Calculated properties

KZnLaH₆ (space group P3m1) was studied in PET-MAD-S 1.6 (machine-learned potential), where its conventional cell volume (9 atoms) equals 99.81 Å³.

Zr₃Mn₈Si (space group Cm) was studied in r²SCAN, where its conventional cell volume (24 atoms) equals 372.7 Å³.

Within r²SCAN, AgTi₃S₆ (space group P3̄1c) is found to have a conventional cell volume of 391.8 Å³, a number of atoms in the cell of 20 and a volume per atom of 19.59 Å³.

Within r²SCAN, Ti8MoSb2 (space group Immm) is found to have a conventional cell volume of 393.6 Å³ and a number of atoms in the cell of 22.

Within r2SCAN+rVV10, Hg₃STe₂ (space group Cmc2₁) is found to have a conventional cell volume of 753.6 Å³ and a number of formula units Z of 4.

MgHg4SeTe4 (space group Imm2) was studied in PET-OMat-S (machine-learned potential), where its conventional cell volume equals 699.0 Å³ and its number of formula units Z equals 2.

Within LDA, 3R-InSe is found to have a conventional cell volume (hexagonal axes, Z = 6) of 330.6 Å³ and a volume per atom of 27.55 Å³.

Within rigid-ion Morse (force field), Ti₂GeO₆ (space group P4₂/mnm) is found to have a conventional cell volume (Z = 2) of 181.8 Å³.

Within AM05, LiAlPb2O6 (space group R3) is found to have a conventional cell volume (hexagonal axes) of 351.7 Å³, a number of formula units Z of 3 and a volume per atom of 11.72 Å³.

Within r²SCAN, Ga₂Te₅ (space group I4/m) is found to have a conventional cell volume of 458.6 Å³ and a number of atoms in the cell of 14.

Within r²SCAN, TiV₂H₆ (space group Immm) is found to have a conventional cell volume (18 atoms) of 121.1 Å³.

Ca₂Au₄AgSn₃ (space group P4̄m2) was studied in PET-OMat-S (machine-learned potential), where its conventional cell volume equals 242.7 Å³ and its number of atoms in the cell equals 10.

Within r²SCAN, CdHg₂Zn₂S₅ (space group Imm2) is found to have a conventional cell volume of 462.8 Å³, a number of formula units Z of 2 and a volume per atom of 23.14 Å³.

LaBa₂NbO₆ (space group P4/mmm) was studied in PBE, where its conventional cell volume equals 169.7 Å³, its number of atoms in the cell equals 10 and its volume per atom equals 16.97 Å³.

Within PBE, PbTi₂ZrO₆ (space group P4/mmm) is found to have a conventional cell volume (Z = 1) of 119.5 Å³.

Within HSE06, NiAs-type RhBi is found to have a conventional cell volume of 82.32 Å³ and a number of formula units Z of 2.